At the DFT (r2SCAN) level, Li2ZnB2 (R-3m, no. 166) shows a density of 2.81 g cm⁻³, a cohesive energy of the solid of 3.52 eV atom⁻¹ and a density of states at the Fermi level of 0.22 per eV per atom. At the DFT (r2SCAN) level, NiPtSn2 (Pnnm, no. 58) shows a density of 10.86 g cm⁻³, a decomposition energy (negative if stable) of 16 meV/atom, a cohesive energy of the solid of 4.63 eV atom⁻¹ and a density of states at the Fermi level of 0.40 per eV per atom. At the DFT (r2SCAN) level, BaSbClF6 (R3m) shows a density of 3.86 g cm⁻³, a decomposition energy (negative if stable) of 15 meV/atom and a cohesive energy of the solid of 4.13 eV atom⁻¹. According to DFT (r2SCAN), Li3Pd2Ag (P-3m1, no. 164) has a density of 6.51 g cm⁻³, a decomposition energy (negative if stable) of 31 meV/atom, a cohesive energy of the solid of 2.94 eV atom⁻¹ and a density of states at the Fermi level of 0.27 per eV per atom.